DFT results

| crystal | space group | functional | result |
|---|---|---|---|
| KTcO(AsO4) | C2/c | r2SCAN | density 4.56 g/cm³; energy above competing phases 24 meV/atom; cohesive energy 4.68 eV/atom |
| tetragonal Sc3PtN | P4/mmm, no. 123 | r2SCAN | density 7.02 g/cm³; energy above competing phases 164 meV/atom; cohesive energy 5.85 eV/atom; states at Fermi level 0.63 per eV per atom |